At the HSE06 level, BiH₃F₆ (space group Pm3̄, no. 200) shows a unit cell volume of 95.50 Å³ and a number of atoms in the cell of 10.

According to PBEsol, Zn₂Ca₃Eu (space group P4mm, no. 99) has a unit cell volume of 174.2 Å³ and a number of formula units Z of 1.

At the r²SCAN level, MoFeY₂CSi₂ (space group Cm, no. 8) shows a volume of the conventional unit cell of 231.0 Å³ and a number of atoms in the cell of 14.

According to r2SCAN+D3(BJ), V₂ZrN₄ (space group Cmcm, no. 63) has a unit cell volume of 267.9 Å³ and a number of formula units Z of 4.

According to PBEsol, HfBaNCl (space group R3m, no. 160) has a conventional cell volume (hexagonal axes, Z = 3) of 230.1 Å³.

At the r2SCAN+U level, Cu₇La₈O₁₉ (space group P1̄, no. 2) shows a volume of the unit cell of 444.4 Å³ and a number of atoms in the cell of 34.

According to HSE06, calcium azide (Ca(N₃)₂) (space group Fddd, no. 70) has a cell volume V (Z = 8) of 752.6 Å³.

According to r²SCAN, Ru₂VB (space group P2₁/c, no. 14) has a unit-cell volume (80 atoms) of 904.0 Å³.

According to r²SCAN, Fe₂CdTe₄ (space group Pc, no. 7) has a unit cell volume (Z = 2) of 444.9 Å³.

According to r²SCAN, GaPt₇ (space group Fm3̄m, no. 225) has a conventional cell volume (32 atoms) of 485.1 Å³ and a volume per atom of 15.16 Å³.

According to EAM (force field), Ag₆Ni (space group R3̄m, no. 166) has a cell volume (hexagonal axes, Z = 3) of 352.7 Å³ and a volume per atom of 16.79 Å³.

At the r²SCAN level, Cd₁₂Ge₁₇B₈O₅₈ (space group P4̄, no. 81) shows a unit cell volume (Z = 1) of 1054 Å³ and a volume per atom of 11.10 Å³.

According to r²SCAN, Ag5Mg2F7 (space group Cmmm) has a unit cell volume of 395.1 Å³ and a number of formula units Z of 2.

According to r2SCAN+U, V₂AcRbO₆ (space group P4/mmm, no. 123) has a unit cell volume (10 atoms) of 157.4 Å³.

According to HSE06, Zn₂Cd₃MgTe₂Se₄ (space group Cm, no. 8) has a volume of the unit cell (24 atoms) of 685.2 Å³.

According to r²SCAN, Au₃RhHf₂ (space group P4mm, no. 99) has a volume of the conventional unit cell of 106.1 Å³ and a number of formula units Z of 1.

At the PET-OMAD-S (machine-learned potential) level, Ga₃Sb₂P₅ (space group R3m, no. 160) shows a volume of the unit cell (hexagonal axes, 30 atoms) of 642.5 Å³.

According to HSE06, Pd₆TiZr₂Hf₃ (space group Cmm2, no. 35) has a unit-cell volume of 432.5 Å³ and a number of formula units Z of 2.

According to MACE-MPA-0 (machine-learned potential), ordered W₀.₈Mo₀.₂ (space group R3̄m, no. 166) has a unit-cell volume (hexagonal axes, 15 atoms) of 239.3 Å³.

At the r2SCAN+D4 level, GeSb4Se4 (space group P-3m1) shows a cell volume V of 247.8 Å³ and a number of atoms in the cell of 9.

According to r²SCAN, ZnCo (space group Pmmn, no. 59) (remark: doubtful) has a cell volume V (Z = 2) of 48.34 Å³.

At the HSE06 level, MgCdZn2TeSe3 (space group Pm) shows a volume of the unit cell of 429.7 Å³ and a number of atoms in the cell of 16.

According to PBE, ordered Sn₀.₅Si₀.₅O₂ (space group P2₁, no. 4) has a volume of the unit cell of 199.5 Å³, a number of atoms in the cell of 12 and a volume per atom of 16.63 Å³.

According to SevenNet-0 (machine-learned potential), Ba3In2P4 (space group C2/m) has a volume of the conventional unit cell of 550.1 Å³ and a number of atoms in the cell of 18.

According to r²SCAN, Cu₂GeTe₂Se (space group Cc, no. 9) has a cell volume of 601.0 Å³ and a number of formula units Z of 4.

According to r²SCAN, AlGaBAs₃ (space group P3m1, no. 156) has a cell volume V (Z = 1) of 118.8 Å³ and a volume per atom of 19.80 Å³.

According to HISS, wurtzite gallium(III) arsenide has a unit cell volume (Z = 2) of 89.75 Å³ and a volume per atom of 22.44 Å³.

At the r²SCAN level, HfUN₂ (space group I4₁/amd, no. 141) shows a conventional cell volume of 210.2 Å³, a number of atoms in the cell of 16 and a volume per atom of 13.14 Å³.

At the PBEsol level, Co₂LaAs₂ (space group I4/mmm, no. 139) shows a volume of the unit cell (Z = 2) of 166.9 Å³ and a volume per atom of 16.69 Å³.

At the PBEsol level, NaLiAl2S4 (space group C2221) shows a unit cell volume of 693.7 Å³, a number of formula units Z of 4 and a volume per atom of 21.68 Å³.

At the PET-OMat-S (machine-learned potential) level, Au3Ag (space group Fmmm) shows a unit cell volume (16 atoms) of 286.3 Å³ and a volume per atom of 17.89 Å³.

According to rigid-ion Morse (force field), ZnMgO₂ (space group Pmn2₁, no. 31) has a unit cell volume of 94.75 Å³ and a number of formula units Z of 2.